| compound | symmetry | theory | remark | result |
|---|---|---|---|---|
| HfMnRuAl | F-43m | r2SCAN meta-GGA | - | energy above hull 69 meV/atom; cohesive energy 5.40 eV/atom; states at Fermi level 0.53 per eV per atom; unenhanced Sommerfeld coefficient 4.96 mJ/(mol K²); density 9.58 g/cm³; formation energy with spin-orbit coupling -0.529 eV/atom |
| PtAlNbO₆ | Pbcn | PET-MAD, harmonic, on a structure that the potential relaxed and DFT didn't | - | ratio of the lowest phonon gap's upper edge to its lower (1 if there is no gap) by a learned potential 1; zero-point energy by a learned potential 78.3 meV per atom; vibrational entropy at 298 K by a learned potential 134.1 J/(mol K) |
| BiMnO(PO4) | P-1 | r²SCAN+U | - | vibrational entropy (50 K) 15.2 J/(mol K); vibrational entropy (100 K) 48.8 J/(mol K); vibrational entropy (200 K) 112.0 J/(mol K); vibrational entropy (298 K) 164.0 J/(mol K); vibrational entropy (600 K) 277.6 J/(mol K); vibrational entropy (1000 K) 372.8 J/(mol K) |
| CoNi7 | P-6m2 | r2SCAN meta-GGA | - | energy above hull 46 meV/atom; cohesive energy 4.62 eV/atom; states at Fermi level 1.56 per eV per atom; unenhanced Sommerfeld coefficient 29.44 mJ/(mol K²); density 9.24 g/cm³ |
| Sc2TiAlN | P4/mmm | PBEsol+DMFT | - | electronic heat capacity coefficient γ 8.990 mJ/(mol K²) |
| HfNi₃ | Pm-3m | PBEsol+DMFT at 600 K with a fixed double counting | - | magnetic ions' share of the states at the poorer edge of the gap by DMFT, taken as 0 if there is no gap or a wide band sets it 0.00 %; electronic heat capacity coefficient by DMFT 4.8 mJ/(mol K²) |
| CrPd₆Au₂ | P4₂/mnm | r2SCAN meta-GGA | - | energy above hull 4 meV/atom; cohesive energy 4.00 eV/atom; states at Fermi level 1.08 per eV per atom; unenhanced Sommerfeld coefficient 22.95 mJ/(mol K²); density 12.99 g/cm³; formation energy with spin-orbit coupling -0.128 eV/atom |
| ScRu₂RhGa₄ | R-3m | r2SCAN meta-GGA | - | energy above hull 91 meV/atom; cohesive energy 4.72 eV/atom; states at Fermi level 0.27 per eV per atom; unenhanced Sommerfeld coefficient 5.12 mJ/(mol K²); density 9.02 g/cm³ |
| ZnNiMnF₆ | P-31c | r²SCAN+U | - | vibrational entropy (50 K) 12.6 J/(mol K); vibrational entropy (100 K) 53.1 J/(mol K); vibrational entropy (200 K) 142.2 J/(mol K); vibrational entropy (298 K) 214.2 J/(mol K); vibrational entropy (600 K) 359.1 J/(mol K); vibrational entropy (1000 K) 470.7 J/(mol K) |
| MgTiIn₂ | P4/mmm | r2SCAN meta-GGA | - | isochoric heat capacity (50 K) 31.2 J/(mol K); isochoric heat capacity (100 K) 66.8 J/(mol K); isochoric heat capacity (200 K) 89.2 J/(mol K); isochoric heat capacity (298 K) 94.8 J/(mol K); isochoric heat capacity (600 K) 98.4 J/(mol K); isochoric heat capacity (1000 K) 99.2 J/(mol K) |
| Zr₄PN₃ | Pm-3m | PET-OMAD-S (machine-learned potential) | - | mean linear thermal expansion coefficient at 300 K 8.577 10⁻⁶/K; mean Grüneisen parameter at 300 K 2.036; heat capacity at constant pressure at 300 K 169.84 J/(mol K); entropy at 298.15 K 190.72 J/(mol K) |
| NaLa2IrO6 | P21/c | r2SCAN meta-GGA | - | vibrational entropy (50 K) 20 J/(mol K); vibrational entropy (100 K) 65 J/(mol K); vibrational entropy (200 K) 155 J/(mol K); vibrational entropy (298 K) 229 J/(mol K); vibrational entropy (600 K) 384 J/(mol K); vibrational entropy (1000 K) 507 J/(mol K) |
| CoGe (cobalt monogermanide) | Pnma | PBEsol+DMFT | - | electronic heat capacity coefficient γ 5.416 mJ/(mol K²) |
| B2 ScCd | - | r2SCAN meta-GGA | - | energy above hull 0.0 meV/atom; cohesive energy 2.87 eV/atom; states at Fermi level 0.81 per eV per atom; unenhanced Sommerfeld coefficient 3.80 mJ/(mol K²); density 5.98 g/cm³ |
| K2LiMnP2 | Ibam | r2SCAN meta-GGA | - | energy above hull 24 meV/atom; cohesive energy 2.86 eV/atom; states at Fermi level 0.25 per eV per atom; unenhanced Sommerfeld coefficient 3.48 mJ/(mol K²); density 2.41 g/cm³ |
| ZnMn₂S₄ | Fd-3m | r2SCAN meta-GGA | - | isochoric heat capacity (50 K) 36.4 J/(mol K); isochoric heat capacity (100 K) 93.8 J/(mol K); isochoric heat capacity (200 K) 144.9 J/(mol K); isochoric heat capacity (298 K) 159.6 J/(mol K); isochoric heat capacity (600 K) 170.8 J/(mol K); isochoric heat capacity (1000 K) 172.9 J/(mol K) |
| Mg₂Sc₃CrS₈ | R-3m | r2SCAN meta-GGA | - | isochoric heat capacity (50 K) 49 J/(mol K); isochoric heat capacity (100 K) 155 J/(mol K); isochoric heat capacity (200 K) 272 J/(mol K); isochoric heat capacity (298 K) 309 J/(mol K); isochoric heat capacity (600 K) 339 J/(mol K); isochoric heat capacity (1000 K) 346 J/(mol K) |
| ZrV₂B₂ | I4/mmm | PBEsol+DMFT | - | electronic heat capacity coefficient γ 7.050 mJ/(mol K²) |
| InPO₄ (indium orthophosphate) | I4₁/amd | r2SCAN meta-GGA | - | isochoric heat capacity (50 K) 13.2 J/(mol K); isochoric heat capacity (100 K) 41.4 J/(mol K); isochoric heat capacity (200 K) 78.0 J/(mol K); isochoric heat capacity (298 K) 99.6 J/(mol K); isochoric heat capacity (600 K) 130.2 J/(mol K); isochoric heat capacity (1000 K) 141.6 J/(mol K) |
| a-B₆₆C₈N₂₆ (at.%, 3.087 g/cm3) | - | r²SCAN+rVV10 | a learned potential made the glass; the glass is under strong stress | vibrational entropy at 300 K 0.637 k_B per atom; zero-point energy 143 meV/atom |
| infinite-layer SrCuO₂ | P4/mmm | r2SCAN meta-GGA | - | isochoric heat capacity (50 K) 13.2 J/(mol K); isochoric heat capacity (100 K) 41.6 J/(mol K); isochoric heat capacity (200 K) 73.2 J/(mol K); isochoric heat capacity (298 K) 85.6 J/(mol K); isochoric heat capacity (600 K) 96.0 J/(mol K); isochoric heat capacity (1000 K) 98.4 J/(mol K) |
| Sc2NiPdC | P4/mmm | r2SCAN meta-GGA | - | energy above hull 48 meV/atom; cohesive energy 5.51 eV/atom; states at Fermi level 0.43 per eV per atom; unenhanced Sommerfeld coefficient 5.05 mJ/(mol K²); density 5.93 g/cm³ |
| NaPt₃O₄ | Pm-3n | r2SCAN meta-GGA | - | energy above hull 0.0 meV/atom; cohesive energy 4.60 eV/atom; states at Fermi level 0.13 per eV per atom; unenhanced Sommerfeld coefficient 2.48 mJ/(mol K²); density 12.05 g/cm³; formation energy with spin-orbit coupling -0.915 eV/atom |
| Sr₃VSb₃ | C2/m | PET-OMat, harmonic, at constant volume, on a structure that the potential relaxed and DFT didn't | - | harmonic heat capacity at 298 K by a learned potential 170.1 J/(mol K) |